[DFT (r2SCAN)] TaAgCu2 in I4/mmm: ΔE_f = 0.2 eV/atom
[r2SCAN shifted to the HSE06 gap with spin–orbit coupling] Bi2SrB4O10 in No. 2: RI (λ = 589 nm, close to the ac-plane normal) = 1.92, refractive index at 589 nm for light polarized at 37° to a = 1.98, index of refraction at 589 nm for light polarized 18° from the c-axis = 2.00
[r2SCAN with HSE06 band edges] Ru3Nb on an Al2O3 substrate (remark: a learned potential made the glass; doubtful): Φ_Bp = 4.018 eV
[hybrid DFT (HSE06)] L10 VIr in P4/mmm: density of states within about 0.4 eV of the Fermi energy = 0.755 states/eV per atom
[r2SCAN+rVV10 and r2SCAN] VAg3Te4 in No. 215: Fröhlich electron-phonon coupling parameter for holes = 0.353, binding energy E_pol of a hole polaron = 3.9 meV, hole-polaron mass m_pol = 0.56 m₀, mean energy of the longitudinal polar phonons = 11 meV
[r2SCAN+rVV10] monoclinic GeAs, 300 K: phonon thermal conductivity along the a axis = 5.1 W m⁻¹ K⁻¹, κ_L,b = 29 W m⁻¹ K⁻¹, κ_lat (c axis) = 6.9 W m⁻¹ K⁻¹
[G₀W₀@r2SCAN] In3S4 in No. 12, start: r²SCAN: G0W0 electron lifetime at 2 eV = 3.7 fs, single-shot GW inelastic MFP of excited electrons at 2 eV = 1.7 nm, G0W0 quasiparticle lifetime of holes 2 eV below the Fermi level = 20.6 fs, inelastic scattering length of holes at 2 eV in the G0W0 approximation = 5.0 nm, single-shot GW inelastic MFP of excited electrons at 5 eV = 1.1 nm
[hybrid DFT (HSE06)] Al2Fe3 in No. 43: theoretical E_g = 0.0 eV